r²SCAN predicts that gallium at the gold position (Ga(Au)) in AuBe (space group P2_13) (1 in every 16 substituted) (remark: doubtful) has a substitution energy of 0.21 eV.

r2SCAN+D3(BJ) predicts that antimony at the selenium position (Sb(Se)) in S3SeTaW (space group P3m1) (1 in every 4 substituted) has a substitution energy of 2.32 eV.

revPBE gives silver at the calcium position (Ag(Ca)) (4-fold site) in dicalcium stannide (Ca2Sn) (space group Pnma) (1 in every 16 substituted) a substitution energy of 0.85 eV.

MACE-MPA-0 (machine-learned potential) gives selenium at the nitrogen position (Se(N)) in sodium nitrite (NaNO2) (space group Imm2) (1 in every 8 substituted) a substitution energy of -0.17 eV.

PBE gives Se substituting for Cl in Na2HCl (space group R-3m) (under -0.8% of biaxial strain in the (0001) plane ({111} on the underlying cubic axes), 1 in 7) (remark: doubtful: it includes the strain energy of another functional's geometry) a substitution energy of 3.44 eV.

PET-OMat-S (machine-learned potential) predicts that gallium at the indium position (Ga(In)) in CuAu-I Al0.5In0.5As (1 in every 8 substituted) has a substitution energy of -0.20 eV.

r2SCAN+D3(BJ) gives copper at the gold position (Cu(Au)) in fluorite-type gold dialuminide (1 in every 16 substituted) a substitution energy of 0.87 eV.

SevenNet-l3i5 (machine-learned potential) predicts that Ni substituting for Cu in Au3Cu (space group Pm-3m) (1 in 8) has a substitution energy of 0.46 eV.

MACE-MPA-0 (machine-learned potential) gives carbon at the nitrogen position (C(N)) (next to 1 Al and 3 Ga) in AlGa3N3P (space group P3m1) (1 in every 12 substituted) a substitution energy of 2.48 eV.

PBE+D3(BJ) gives Zn substituting for In in InAlS3 (space group R32) (1 in 6) (remark: doubtful: it includes the strain energy of another functional's geometry) a substitution energy of 1.13 eV.

SevenNet-l3i5 (machine-learned potential) gives carbon at the nitrogen position (C(N)) (next to 3 Ge and 1 Sn) in Ge2N4Sn (space group Imma) (1 in every 16 substituted) a substitution energy of 1.85 eV.

SevenNet-l3i5 (machine-learned potential) predicts that tin at the aluminum position (Sn(Al)) in ordered Al0.25Ga0.75As (space group Pm-3m) (1 in every 4 substituted) has a substitution energy of 0.47 eV.

PBE predicts that Ni substituting for Mn in AlB2-type MnB2 (space group P6/mmm) (1 in 8) has a substitution energy of 1.67 eV.

LDA predicts that nitrogen at the carbon position (N(C)) (site 6 of 6) in C6Si5Sn (space group P3m1) (1 in every 24 substituted) has a substitution energy of -0.75 eV.

PW91 predicts that bromine at the oxygen position (Br(O)) (site 6 of 6) in ordered Mg0.5Zn0.5O (space group P3m1) (1 in every 18 substituted) (remark: doubtful: it includes the strain energy of another functional's geometry) has a substitution energy of 3.24 eV.

PBE predicts that germanium at the nitrogen position (Ge(N)) in Al2Ga2NP3 (space group C2) (1 in every 4 substituted) has a substitution energy of 2.60 eV.

r2SCAN+rVV10 gives gallium at the silicon position (Ga(Si)) (site 1 of 2) in ordered Sn0.1Si0.4Ge0.5 (space group I-4m2) (1 in every 12 substituted) (remark: doubtful: it includes the strain energy of another functional's geometry) a substitution energy of 0.04 eV.

MACE-MPA-0 (machine-learned potential) gives silver at the palladium position (Ag(Pd)) in Pb2Pd (space group I4/mcm) (1 in every 8 substituted) a substitution energy of 0.72 eV.

r²SCAN gives gallium at the silicon position (Ga(Si)) (next to 4 Si) in ordered Si0.5Ge0.5 (space group P-3m1) (biaxial ε_∥ = -1.2% on (0001), doping level 1/16) (remark: doubtful: it includes the strain energy of another functional's geometry) a substitution energy of 0.39 eV.

PBEsol predicts that germanium at the phosphorus position (Ge(P)) in In4N3P (space group P-43m) (1 in every 4 substituted) (remark: doubtful: it includes the strain energy of another functional's geometry) has a substitution energy of 2.14 eV.

PBEsol predicts that nitrogen at the sulfur position (N(S)) (site 3 of 4) in Al2S6Zn3 (space group R3) (1 in every 18 substituted) has a substitution energy of 2.81 eV.

SevenNet-l3i5 (machine-learned potential) gives aluminum at the germanium position (Al(Ge)) (site 5 of 5) in germanium carbide (GeC) (space group Cm) (1 in every 15 substituted) a substitution energy of -0.47 eV.

PBE+D3(BJ) gives oxygen at the nitrogen position (O(N)) in hexagonal antiperovskite Ba3NNa (1 in every 6 substituted) (remark: doubtful: it includes the strain energy of another functional's geometry) a substitution energy of -3.29 eV.

SevenNet-l3i5 (machine-learned potential) gives tantalum at the tungsten position (Ta(W)) (next to 4 Mo and 4 W) in Mo4W3 (space group R3m) (1 in every 12 substituted) a substitution energy of -0.52 eV.